Q: What does r²SCAN give for LaGaN [Cmcm]?
A: The wavelength of the reflectance dip is 510 nm and the R at the reflectance dip is 26 %.

Task: estimate the r²SCAN result for Y₂Ni₃GaSn₄ [P-4m2].
Answer: unscreened Drude plasma energy 4.00 eV, lowest bare plasma energy over all polarisations 2.80 eV, lowest-energy plasmon 14.49 eV, solar absorptivity of the opaque material 47 %, visible light transmission (VLT) through a 10 nm film 26 % and width of the hyperbolic region 0.00 eV